Simulation summary

Zr2Ni4ZnAl (P-3m1) / r2SCAN meta-GGA / Fermi-level DOS projected onto Zr 4d orbitals (per eV per Zr atom): 0.94 / Fermi-level DOS projected onto Ni 3d orbitals (per eV per Ni atom): 0.41 / Fermi-level DOS projected onto Zn 3d orbitals (per eV per Zn atom): 0.018 / Fermi-level DOS projected onto Al 3p orbitals (per eV per Al atom): 0.69
AsCuSiZr (P4/nmm, tetragonal) / r2SCAN meta-GGA / plasma frequency: 3.34 eV / root-mean-square Fermi velocity: 6.81 ×10⁵ m/s / ρλ: 31.5 ×10⁻¹⁶ Ω m² / lowest plasma frequency ω_p: 2.09 eV / ħω_p (max): 3.81 eV / ρλ product along the best axis: 25.3 ×10⁻¹⁶ Ω m²
α-FeSO4 (Cmcm) / r2SCAN+U / closest S–O contact distance: 1.46 Å / closest Fe–O contact distance: 2.04 Å
Fe2MnPt5 (Cmmm, orthorhombic) / r2SCAN meta-GGA / DOS at the Fermi level (SOC included): 0.53 per eV per atom / E_coh with spin-orbit coupling: 5.17 eV/atom
Cl8FrKTl2 (I-4, tetragonal) / r2SCAN+rVV10 shifted to the HSE06 gap / n_o(589 nm): 1.81 / n (E ∥ c, λ = 589 nm): 1.79
Sn in place of Ge or Si at the interface of Ge on Si(111), 1.95×10¹⁴ per cm² / r2SCAN meta-GGA / energy with respect to the main interfacial site when replacing Ge in the germanium interior: 0.09 eV
V3Ge0.5As0.5 (Pm-3n), random alloy / r2SCAN meta-GGA / average V–Ge bond length: 2.64 Å / average V–As bond length: 2.64 Å
Pt9VY2 (P4/mmm, tetragonal) / r2SCAN meta-GGA / V_zz(Y): 0.56 ×10²¹ V/m² / EFG asymmetry parameter η at the Y site: 0.00 / V_zz(V): -3.25 ×10²¹ V/m² / EFG asymmetry parameter η at the V site: 0.00 / unsigned quadrupole coupling constant (QCC) of V: 4.08 MHz / position of the highest-frequency peak in the vanadium NQR spectrum: 0.875 MHz
SnOS (C2/c) / r2SCAN+rVV10 / calculated density: 4.92 g/cm^3 / energy relative to the most stable decomposition products: 187 meV per atom / cohesive energy of the solid: 4.18 eV/atom; vs experimental value: SnOS (phase not stated): density 5.31 g/cm³ (experimental, not X-ray)
Y2SeS (R3m) / r2SCAN meta-GGA / incompressibility: 87 GPa
hexagonal La2O3 (P-3m1, trigonal), defect pair of a F atom occupying an O lattice site and the O vacancy / r2SCAN meta-GGA / lowest energy found relative to the nearest-neighbour configuration for defects 4.56 Å apart in charge state +3: -0.17 eV / lowest energy found relative to the nearest-neighbour configuration for defects 5.04 Å apart in charge state +3: 0.00 eV
Cs2BiGaBr6 (I4/m) / HSE06 hybrid DFT / calculated band gap: 1.04 eV
Li6CuO4 (P42/nmc) / r2SCAN meta-GGA / local magnetic moment on Cu: 0.64 Bohr magnetons / local magnetic moment on O: 0.08 Bohr magnetons
GaO6ScY2 (R-3, rhombohedral) / DFT (PBEsol) / onset of the high-absorption region (α ≥ 10/μm): 5.106 eV / optical reflectance for 589 nm light: 14.55 % / optical constant n at 589 nm: 2.233 / 589 nm extinction coefficient: 0.000 / optical constant n at 193 nm: 2.889 / 193 nm extinction coefficient: 1.234
Sc2ZrInN (P4/mmm) / r2SCAN meta-GGA / (ρλ)_max (worst transport axis): 17.2 ×10⁻¹⁶ Ω m²
(11-23) Ba2O16Ti7 surface (R-3, rhombohedral), top layer 2 O, then 3 O, from the bulk band edges / r2SCAN meta-GGA / surface ionization potential: 6.17 eV
MgRuAgSi (F-43m) / SevenNet-0 (machine-learned potential) / lowest Γ-point phonon frequency excluding acoustic modes (imaginary reported as negative): 65.77 cm^-1
monoclinic Cu2GeS3 / strained cells' stresses (r2SCAN) / longitudinal modulus used as AMSET input: 131 GPa
FeS5Th2 (C2/c, monoclinic) / r2SCAN meta-GGA / mean combined spin moment of each Fe atom and the polarization it induces: 3.84 Bohr magnetons
CuMg2Nb2O8 (C2/c, monoclinic) / HSE06 hybrid DFT / calculated smallest valence-to-conduction band separation at the same k-point: 3.37 eV
BiCuSnTe3 (P2_1/m, monoclinic) / r2SCAN+rVV10 / (ρλ)_max (worst transport axis): 337 ×10⁻¹⁶ Ω m²
C16H15NO4S (P-1, triclinic) / r2SCAN+rVV10 / electron effective mass m_n* (density of states): 4.8 m0 / N_c at 300 K: 2.6e+20 cm⁻³ / energy separation to the next conduction band: 0.09 eV / effective hole mass: 13 m0 / valence-band density-of-states effective mass: 9.3 m0 / effective density of states for holes at T = 300 K: 7.1e+20 cm⁻³
Hf4MoIr3 (I4/mmm) / r2SCAN meta-GGA / absorption cross section per particle volume (C_abs/V) for a small sphere immersed in water, 400 to 700 nm: 10 μm²/μm³ / absorption cross section per particle volume (C_abs/V) for a small sphere immersed in water, 700 to 1350 nm: 5.2 μm²/μm³
V3B2 (P4/mbm) / r2SCAN meta-GGA / plasma frequency: 4.01 eV / root-mean-square Fermi velocity: 4.42 ×10⁵ m/s / ρλ: 14.1 ×10⁻¹⁶ Ω m² / lowest plasma frequency ω_p: 3.65 eV / ħω_p (max): 4.66 eV / ρλ product along the best axis: 10.7 ×10⁻¹⁶ Ω m²